Computed values

C3Sc4 (I-43d) by r2SCAN + SOC (remark: The undoped crystal's own electrons and holes change the coefficient by 10 μV/K or more up to 10¹⁸ per cm³ at 600 K and up to 10¹⁹ at 900 K, and the second set's often at heavier doping and lower temperature too. Those values hang on the gap, and on giving electrons and holes the same relaxation time. r2SCAN usually makes a gap too narrow. HSE06 gives these bands a gap of 1.01 eV) -> undoped Seebeck coefficient (300 K) 257 μV/K, undoped Seebeck coefficient (600 K) 282 μV/K, undoped Seebeck coefficient (900 K) 268 μV/K
AsS2 (P-1) by r2SCAN + SOC -> undoped Seebeck coefficient (900 K) 19 μV/K
Rb2As3 (Fmmm) by r2SCAN + SOC (remark: The undoped crystal's own electrons and holes change the coefficient by 10 μV/K or more up to 10¹⁸ per cm³ at 600 K and up to 10¹⁹ at 900 K, and the second set's often at heavier doping and lower temperature too. Those values hang on the gap, and on giving electrons and holes the same relaxation time. r2SCAN usually makes a gap too narrow. HSE06 gives these bands a gap of 0.93 eV) -> undoped Seebeck coefficient (a, 600 K) 76 μV/K, undoped Seebeck coefficient (a, 900 K) 47 μV/K, undoped Seebeck coefficient (b, 600 K) 443 μV/K, undoped Seebeck coefficient (b, 900 K) 344 μV/K, undoped Seebeck coefficient (c, 600 K) -296 μV/K, undoped Seebeck coefficient (c, 900 K) -199 μV/K
Ag2BaF2S2Sr (P4mm) by r2SCAN + SOC -> undoped Seebeck coefficient (900 K) -508 μV/K
Au2Se4SnSr (I222) by HSE06 + SOC -> undoped Seebeck coefficient (900 K) 112 μV/K
half-Heusler BiLuNi (F-43m) by r2SCAN + SOC (remark: The undoped crystal's own electrons and holes change the coefficient by 10 μV/K or more up to 10¹⁹ per cm³ at 300 K, up to 10²⁰ at 600 K and up to 10²⁰ at 900 K, and the second set's often at heavier doping and lower temperature too. Those values, of which some even have their sign reversed, hang on the gap, and on giving electrons and holes the same relaxation time. HSE06 gives these bands a gap of 0.09 eV) -> undoped Seebeck coefficient (300 K) 18 μV/K, undoped Seebeck coefficient (600 K) -8 μV/K, undoped Seebeck coefficient (900 K) -18 μV/K
CoCuS4Sn (Imma) by r2SCAN + SOC (remark: The undoped crystal's own electrons and holes change the coefficient by 10 μV/K or more up to 10¹⁹ per cm³ at 600 K and up to 10²⁰ at 900 K, and the second set's often at heavier doping and lower temperature too. Those values, of which some even have their sign reversed, hang on the gap, and on giving electrons and holes the same relaxation time. r2SCAN usually makes a gap too narrow) -> undoped Seebeck coefficient (c, 300 K) -248 μV/K, undoped Seebeck coefficient (c, 600 K) -153 μV/K, undoped Seebeck coefficient (c, 900 K) -120 μV/K
RuSi2 (Cmce) by r2SCAN + SOC (remark: The undoped crystal's own electrons and holes change the coefficient by 10 μV/K or more up to 10¹⁸ per cm³ at 900 K, and the second set's often at heavier doping and lower temperature too. Those values hang on the gap, and on giving electrons and holes the same relaxation time. HSE06 gives these bands a gap of 1.13 eV) -> undoped Seebeck coefficient (a, 600 K) 591 μV/K, undoped Seebeck coefficient (a, 900 K) 410 μV/K, undoped Seebeck coefficient (b, 600 K) 401 μV/K, undoped Seebeck coefficient (b, 900 K) 284 μV/K, undoped Seebeck coefficient (c, 600 K) 607 μV/K, undoped Seebeck coefficient (c, 900 K) 418 μV/K
BaBi2O6Sr (P21) by HSE06 + SOC -> undoped Seebeck coefficient (best conducting, 600 K) -355 μV/K, undoped Seebeck coefficient (best conducting, 900 K) -260 μV/K, undoped Seebeck coefficient (second, 600 K) -62 μV/K, undoped Seebeck coefficient (second, 900 K) -65 μV/K, undoped Seebeck coefficient (third, 600 K) -646 μV/K, undoped Seebeck coefficient (third, 900 K) -378 μV/K
As2BaCu4 (R-3m) by r2SCAN + SOC (remark: The undoped crystal's own electrons and holes change the coefficient by 10 μV/K or more up to 10²¹ per cm³ at 300 K, up to 10²¹ at 600 K and up to 10²¹ at 900 K, and the second set's often at heavier doping and lower temperature too. Those values, of which some even have their sign reversed, hang on the overlap, and on giving electrons and holes the same relaxation time. r2SCAN can close a real gap) -> undoped Seebeck coefficient (a, 900 K) 13 μV/K, undoped Seebeck coefficient (c, 300 K) -19 μV/K, undoped Seebeck coefficient (c, 600 K) -38 μV/K, undoped Seebeck coefficient (c, 900 K) -53 μV/K
YbGa2 (P63/mmc) by r2SCAN + SOC (remark: The undoped crystal's own electrons and holes change the coefficient by 10 μV/K or more up to 10²¹ per cm³ at 300 K, up to 10²¹ at 600 K and up to 10²¹ at 900 K, and the second set's often at heavier doping and lower temperature too. Those values, of which some even have their sign reversed, hang on the overlap, and on giving electrons and holes the same relaxation time. r2SCAN can close a real gap) -> undoped Seebeck coefficient (a, 300 K) -62 μV/K, undoped Seebeck coefficient (a, 600 K) -74 μV/K, undoped Seebeck coefficient (a, 900 K) -72 μV/K, undoped Seebeck coefficient (c, 300 K) -38 μV/K, undoped Seebeck coefficient (c, 600 K) -58 μV/K, undoped Seebeck coefficient (c, 900 K) -71 μV/K
Ge5Te4Se (C2/m) by HSE06 + SOC -> undoped Seebeck coefficient (600 K) 146 μV/K
AsBaCu (P63/mmc) by r2SCAN + SOC (remark: The undoped crystal's own electrons and holes change the coefficient by 10 μV/K or more up to 10²⁰ per cm³ at 300 K, up to 10²⁰ at 600 K and up to 10²⁰ at 900 K, and the second set's often at heavier doping and lower temperature too. Those values, of which some even have their sign reversed, hang on the overlap, and on giving electrons and holes the same relaxation time. r2SCAN can close a real gap. HSE06 gives these bands a gap of 0.10 eV) -> undoped Seebeck coefficient (300 K) -2 μV/K, undoped Seebeck coefficient (600 K) 4 μV/K
AlAuTe2 (Ibam) by HSE06 + SOC -> undoped Seebeck coefficient (a, 900 K) -603 μV/K, undoped Seebeck coefficient (b, 900 K) -12 μV/K, undoped Seebeck coefficient (c, 900 K) 0 μV/K
stannite CuInS4Zn2 (I-42m) by r2SCAN + SOC (remark: The undoped crystal's own electrons and holes change the coefficient by 10 μV/K or more up to 10¹⁸ per cm³ at 900 K, and the second set's often at heavier doping and lower temperature too. Those values hang on the gap, and on giving electrons and holes the same relaxation time. r2SCAN usually makes a gap too narrow. HSE06 gives these bands a gap of 2.04 eV) -> undoped Seebeck coefficient (a, 900 K) -495 μV/K, undoped Seebeck coefficient (c, 900 K) -498 μV/K
Hf2SSe3 (P-3m1) by r2SCAN + SOC (remark: The undoped crystal's own electrons and holes change the coefficient by 10 μV/K or more up to 10¹⁹ per cm³ at 900 K, and the second set's often at heavier doping and lower temperature too. Those values hang on the gap, and on giving electrons and holes the same relaxation time. r2SCAN usually makes a gap too narrow. HSE06 gives these bands a gap of 1.05 eV) -> undoped Seebeck coefficient (a, 600 K) 36 μV/K, undoped Seebeck coefficient (a, 900 K) -16 μV/K, undoped Seebeck coefficient (c, 600 K) 420 μV/K, undoped Seebeck coefficient (c, 900 K) 376 μV/K